Compound, Space group, Method, Remark, Result
HfTiZr₂S₈ (hafnium titanium zirconium sulfide), C222, PET-MAD-S 1.6 (machine-learned potential), -, volume of the conventional unit cell 549.3 Å³; number of formula units Z 2
Bi₂SnTe₄ (bismuth tin telluride), R3̄m, r2SCAN+rVV10, -, "volume of the conventional unit cell (hexagonal axes, 21 atoms) 725.8 Å³; volume per atom 34.56 Å³"
CdZnS₂ (cadmium zinc sulfide), P3m1, PBEsol+D3, -, volume of the conventional unit cell 85.00 Å³; number of formula units Z 1
Zr₂InAs (zirconium indium arsenide), R3m, PET-OMAD-S (machine-learned potential), -, "volume of the conventional unit cell (hexagonal axes, Z = 3) 261.5 Å³"
SnGeSeTe, P4/mmm, PBE, -, volume of the conventional unit cell 113.5 Å³; number of formula units Z 1
zinc germanium nitride (ZnGeN₂), P3m1, LDA, -, volume of the conventional unit cell 45.18 Å³; number of atoms in the cell 4; volume per atom 11.30 Å³
zinc fluoride (ZnF₂), I4̄2d, HSE06, -, volume of the conventional unit cell (Z = 4) 305.6 Å³
ordered Mg₀.₅Hg₀.₅S, C2/m, r2SCAN-L, -, volume of the conventional unit cell (8 atoms) 176.6 Å³; volume per atom 22.08 Å³
CdHg₄Se₃Te₂, Cm, Stillinger-Weber (force field), -, volume of the conventional unit cell 605.8 Å³; number of formula units Z 2
LaSn₂ intermetallic, Cmce, PBE+D3(BJ), -, volume of the conventional unit cell (Z = 8) 706.8 Å³; volume per atom 29.45 Å³
cesium hafnium chloride (Cs₂HfCl₆), Fm3̄m, AM05, -, volume of the conventional unit cell (36 atoms) 1217 Å³; volume per atom 33.80 Å³
Zn₂Hg₂SSe₃, P3m1, Stillinger-Weber (force field), -, volume of the conventional unit cell 197.1 Å³; number of formula units Z 1; volume per atom 24.64 Å³
KNaSn₂Cl₆ (potassium sodium tin chloride), R3, PBEsol, -, volume of the conventional unit cell (hexagonal axes) 903.0 Å³; number of formula units Z 3
TiSnS₂Se₂, P1, LDA, doubtful, volume of the conventional unit cell (6 atoms) 127.7 Å³
Bi₃SbTe₆, Cm, r2SCAN+D4, -, volume of the conventional unit cell 697.6 Å³; number of atoms in the cell 20; volume per atom 34.88 Å³
YPaO4, I41/amd, HSE06, -, volume of the conventional unit cell (Z = 4) 304.8 Å³